Within r2SCAN, TaHf$_2$C$_2$N [R$\bar{3}$m] is found to have a ΔH$_f$ of -1.25 eV atom⁻¹.
Within r²SCAN+rVV10, UAg$_2$Rb$_2$S$_4$ [C2/m] is found to have a ΔH$_f$ of -1.23 eV atom⁻¹.
Sn$_6$H$_{16}$O$_4$P$_2$ [P$\bar{1}$] was studied in rVV10, where its ΔH$_f$ equals -0.20 eV atom⁻¹.
Cd2GeS4 [I-4] was studied in HSE06, where its ΔH$_f$ equals -0.61 eV atom⁻¹.
Within r²SCAN+rVV10, C19H17NaO19Zn3 [P1] is found to have a ΔH$_f$ of -0.85 eV atom⁻¹.
C$_{14}$H$_{14}$CdN$_4$S$_2$ [P2$_1$/c] was studied in r²SCAN+rVV10, where its ΔH$_f$ equals -0.04 eV atom⁻¹.
Within r2SCAN, PrAu9Zn3 [C2/m] is found to have a ΔH$_f$ of -0.36 eV atom⁻¹.
Within r2SCAN, Ta2FeNiSn2 [I-42d] is found to have a ΔH$_f$ of -0.16 eV atom⁻¹.
RuZnF$_7$ [C222$_1$] was studied in r²SCAN+rVV10, where its ΔH$_f$ equals -2.18 eV atom⁻¹.
Within r2SCAN, Ga$_2$RuNi [Fm$\bar{3}$m] is found to have a ΔH$_f$ of -0.35 eV atom⁻¹.
Within r²SCAN+rVV10, C$_6$H$_{18}$I$_4$N$_2$Pb [P2$_1$/c] is found to have a ΔH$_f$ of -0.33 eV atom⁻¹.
AlZnNS [Pca2$_1$] was studied in r2SCAN, where its ΔH$_f$ equals -1.11 eV atom⁻¹.
Cu$_2$ScLaCa$_2$Se$_6$ [Pm] (superlattice with a 1 + 1 repeat) was studied in HSE06, where its ΔH$_f$ equals -1.67 eV atom⁻¹.
Within r2SCAN, RhAcF$_7$ [P2$_1$] is found to have a ΔH$_f$ of -2.96 eV atom⁻¹.
Au$_5$MgAs [P4/mmm] was studied in vdW-DF-C09, where its ΔH$_f$ equals -0.08 eV atom⁻¹.
SnGe4S2Te3 [Cm] was studied in r²SCAN-L (remark: doubtful: it relaxed to a cell whose proportions differ from the given one's by over 8%), where its ΔH$_f$ equals -0.15 eV atom⁻¹.